| compound | symmetry | system | functional | formation energy from the elements [eV/atom] |
|---|---|---|---|---|
| Zn16ZrGe8Si7N32 | P1, #1 | - | r2SCANh | -0.66 |
| Zn2PN3 | Cc, #9 | - | r2SCAN | -0.53 |
| TaNi | Pnma, #62 | - | PET-OMat-S (machine-learned potential) | -0.19 |
| Ti3Ni4As4 | Pm, #6 | - | r2SCAN | -0.76 |
| Mg0.8Ni0.2Au2F8 | P21/c, #14 | disordered solid solution | r2SCAN+U | -1.85 |
| CaTa2Ru3 | P4/mmm, #123 | - | r2SCAN | -0.34 |
| MnAuTe4 | P2/m, #10 | - | r2SCAN+rVV10 | -0.23 |
| Cu3GaO6 | R-3m | - | r2SCAN | -0.84 |
| wurtzite-stannite Cu2HgGeS4 | Pmn21, #31 | - | r2SCAN | -0.38 |
| Ca3Zn8In3 | Immm, #71 | - | r2SCAN | -0.31 |
| Ni12SiAs3 | P4/mmm | - | r2SCAN | -0.19 |
| Ca7GeRu16O48 | Cm, #8 | - | r2SCAN | -1.58 |